First-principles data

W4Ni (space group #87) was studied in r²SCAN, where its unit cell volume equals 150.7 Å³, its number of formula units Z equals 2 and its volume per atom equals 15.07 Å³. Within rVV10, FeTaNbS6 (space group #1) is found to have a unit cell volume of 169.1 Å³, a number of atoms in the cell of 9 and a volume per atom of 18.79 Å³. Ta3VO10 (space group #6) was studied in MACE-MPA-0 (machine-learned potential), where its unit cell volume equals 192.7 Å³ and its number of formula units Z equals 1. Within GGA-PBEsol, cubic perovskite rubidium trifluorocadmate is found to have a unit cell volume of 86.46 Å³ and a number of formula units Z of 1. Within r2SCAN+rVV10, WMoS4 (space group #187) is found to have a unit cell volume of 108.7 Å³, a number of formula units Z of 1 and a volume per atom of 18.11 Å³. calcium digermanide (space group #65) was studied in GGA-PBEsol, where its unit cell volume (Z = 2) equals 135.3 Å³ and its volume per atom equals 22.56 Å³. FeCoNi4 (space group #6) was studied in GGA-PBEsol, where its unit cell volume equals 63.14 Å³ and its number of atoms in the cell equals 6. Within GGA-PBEsol, PbHg2Sn2S5 (space group #139) is found to have a unit cell volume (Z = 2) of 471.7 Å³.